First-principles data

1. lead tin telluride (PbSn3Te4) (Cmmm), (110) surface, outermost layer a half layer of PbSn, subsurface 2 Te: r2SCAN+rVV10 calculated surface band gap 0.10 eV
2. scandium indium sulfide (Sc2InS) (R-3m): r2SCAN number of 3d electrons per scandium atom in filled states 1.9, centre of gravity of the occupied Sc 3d states with respect to the Fermi energy -2.40 eV, number of 5s electrons per indium atom in filled states 1.3, centre of gravity of the occupied In 5s states with respect to the Fermi energy -5.36 eV, number of 5p electrons per indium atom in filled states 2.4, centre of gravity of the occupied In 5p states with respect to the Fermi energy -2.04 eV
3. MgVI4 (R-3m), Ba substituting for Mg, 1 in 4: mBEEF total spin magnetic moment of the cell 12 Bohr magnetons, maximum local spin moment 2.739 Bohr magnetons
4. ZnBe3Se4 (P-43m), at 300 K: r2SCAN cubic anharmonic force as a percentage of the harmonic force at classical thermal displacements 17, four-phonon percentage of the total scattering rate of heat-carrying phonons 6, tunnelling contribution as a percentage of thermal conductivity 1
5. lutetium iridium oxide (LuIrO4) (Cmmm): r2SCAN theoretical density 9.66 g/cc, energy relative to competing phases 42 meV/atom, energy of cohesion 5.86 eV/atom
6. Ba-Pt-In-Al compound Ba2Pt6InAl (R-3m): r2SCAN Ba 5d partial density of states at the Fermi level per eV per Ba atom 0.13, Pt 5d partial density of states at the Fermi level per eV per Pt atom 0.15, In 5s partial density of states at the Fermi level per eV per In atom 0.014, In 5p partial density of states at the Fermi level per eV per In atom 0.11, Al 3p partial density of states at the Fermi level per eV per Al atom 0.20
7. Eu5O4(SeO3)2Cl3 (C2/m): r2SCAN ⟨q_Bader⟩(Eu) 2.10 e, ⟨q_Bader⟩(Se) 2.12 e, ⟨q_Bader⟩(Cl) -0.77 e, ⟨q_Bader⟩(O) -1.24 e
8. glassy GeAsTeS (atomic ratio Ge:As:Te:S = 9:15:56:20): r2SCAN+rVV10 (remark: a learned potential made the glass) harmonic heat capacity at 100 K 0.190 J/(g K), harmonic heat capacity at 150 K 0.219 J/(g K), harmonic heat capacity at 200 K 0.234 J/(g K), harmonic heat capacity at 250 K 0.242 J/(g K), harmonic heat capacity at 300 K 0.247 J/(g K), harmonic heat capacity at 400 K 0.253 J/(g K)
9. Rb5TlSe4 (Pmmn): r2SCAN+rVV10 magnetization M 0.00 μB/atom
10. Hf-Zr-Ti-Nb compound HfZrTiNb (P4mm): r2SCAN interband contribution to ε2 at 3 eV 16, interband contribution to ε2 at 5 eV 9.0
11. Ca2ZnZrS5 (Cmc21): HSE06 calculated electronic band gap 1.75 eV
12. BaZrN2 (P4/nmm): r2SCAN lowest q = 0 optical phonon frequency ν_opt (minus sign if imaginary) 77.96 1/cm, one-third of the trace of the high-frequency dielectric tensor 6.764, static refractive index n(0) averaged over directions 2.601
13. Co-Pt compound Co3Pt5 (P4/mmm): r2SCAN N(EF) including spin-orbit coupling 0.73 per eV per atom, cohesive energy including spin-orbit coupling 5.08 eV/atom
14. MgGeF4 (C2): r2SCAN+rVV10 energy above the convex hull 92 meV/atom, energy of cohesion 4.57 eV/atom, theoretical density 3.50 g/cc
15. P42/mnm IrO2(100) on Fm-3m CeO2(110): r2SCAN+rVV10 (remark: this method failed a lab check: work of separation) work of separation (WoS) 1.51 J m⁻²
16. calcium indium vanadium chloride (CaInVCl6) (P312): r2SCAN+U+rVV10 conduction-band effective mass parallel to the ab plane 36 m_e, effective mass of electrons along the crystallographic c axis 8.8 m_e
17. aplowite (CoSO4·4H2O): r2SCAN+U+rVV10 energy above the convex hull 0.0 meV/atom, theoretical density 2.48 g/cc; vs measured: density 2.33 g/cm³ (aplowite)
18. Au6CdBi (Pmm2): r2SCAN V/N 19.4 Å^3/atom
19. CaMgSi2O6 (C2/c), F on O's site, site 8f at 0.13 0.1 0.69, in the growth that favours it most: r2SCAN with HSE06 band edges defect formation energy at mid-gap 0.28 eV
20. sodium manganese neptunium telluride (Na2MnNpTe4) (P2/m): r2SCAN+rVV10 Mn 3d partial density of states at the Fermi level per eV per Mn atom 0.22, Np 6d partial density of states at the Fermi level per eV per Np atom 0.13, Np 5f partial density of states at the Fermi level per eV per Np atom 0.72, Te 5s partial density of states at the Fermi level per eV per Te atom 0.006, Te 5p partial density of states at the Fermi level per eV per Te atom 0.42
21. La-Mg-Ni compound LaMg3Ni (P21/m): r2SCAN (ρλ)_max (worst transport axis) 30.9 ×10⁻¹⁶ Ω m²
22. Pt2AgAu (P4mm): r2SCAN Pt 5d partial density of states at the Fermi level per eV per Pt atom 1.24, Ag 4d partial density of states at the Fermi level per eV per Ag atom 0.085, Au 5d partial density of states at the Fermi level per eV per Au atom 0.13
23. GdSCl (P21/c): r2SCAN+rVV10 dNN(Gd–S) 2.74 Å, dNN(Gd–Cl) 2.81 Å
24. Rh-Ir compound Rh4Ir5 (I4/mmm): r2SCAN real part of the dielectric constant at a wavelength of 633 nm -31, ε″(633 nm) 40
25. CaMgAuAl (C2/m), (100) surface, 10.3 Å film: TASK workfunction 1.81 eV
26. K3Ag3SbAs (R3m), pressure: 3 GPa: HSE06 V/N 27.3 Å^3/atom
27. Sm-Co-Ga compound SmCo3Ga2 (P6/mmm): r2SCAN Sm 5d partial density of states at the Fermi level per eV per Sm atom 0.39, Co 3d partial density of states at the Fermi level per eV per Co atom 0.78, Ga 4s partial density of states at the Fermi level per eV per Ga atom 0.021, Ga 4p partial density of states at the Fermi level per eV per Ga atom 0.27
28. Sc-Mg-In compound ScMgIn2 (P4/mmm): r2SCAN bulk modulus B0 65 GPa
29. Ba2Ag2NiO2Se2 (I4/mmm): r2SCAN mean combined spin moment of each Ni atom and the polarization it induces 1.8 Bohr magnetons
30. lanthanum indium germanide (LaInGe) (Cmcm): r2SCAN number of 5p electrons per indium atom in filled states 1.9, centre of gravity of the occupied In 5p states with respect to the Fermi energy -2.54 eV, number of 4s electrons per germanium atom in filled states 1.3, centre of gravity of the occupied Ge 4s states with respect to the Fermi energy -8.20 eV, number of 4p electrons per germanium atom in filled states 2.8, centre of gravity of the occupied Ge 4p states with respect to the Fermi energy -2.03 eV
31. Ta2FePd (P4/mmm): r2SCAN principal component of the electric field gradient at the tantalum site 1.45 ×10²¹ V/m², η of the EFG at Ta 0.00, magnitude of the Ta quadrupole coupling constant 111 MHz, highest pure quadrupole resonance frequency of tantalum 23.8 MHz, principal component of the electric field gradient at the iron site -0.57 ×10²¹ V/m², η of the EFG at Fe 0.00
32. titanium vanadium oxide (TiVO4) (C2221): r2SCAN+U μ0M 0.17 T